Calculated properties

r2SCAN gives cubic Gd2 Ni2 O7 (Fd-3m) a volume of the unit cell (Z = 8) of 972.4 Å³. MACE-MPA-0 (machine-learned potential) gives tetragonal Co4 Ni3 Pd2 Pt1 (P4mm) a volume of the unit cell of 125.1 Å³, a number of formula units Z of 1 and a volume per atom of 12.51 Å³. PBEsol predicts that tetragonal Ba1 I1 N1 Na2 (P4/mmm) has a volume of the unit cell of 129.8 Å³, a number of formula units Z of 1 and a volume per atom of 25.95 Å³. optB88-vdW gives beta-AgI (P63mc) a volume of the unit cell (4 atoms) of 145.8 Å³. PET-OMat-S+D3(BJ) (machine-learned potential) predicts that trigonal K1 S2 Y1 (P-3m1) has a volume of the unit cell (4 atoms) of 101.9 Å³ and a volume per atom of 25.48 Å³. r2SCAN gives rhombohedral Cd4 Hg1 S4 Se1 (R3m) a volume of the unit cell (hexagonal axes) of 785.4 Å³ and a number of atoms in the cell of 30. HSE06 predicts that orthorhombic Br3 K2 Tl1 (Immm) has a volume of the unit cell (Z = 2) of 451.0 Å³ and a volume per atom of 37.59 Å³. PET-OMAD-S (machine-learned potential) predicts that monoclinic Mg1 O2 Zn1 (Cm) has a volume of the unit cell of 189.8 Å³ and a number of formula units Z of 4.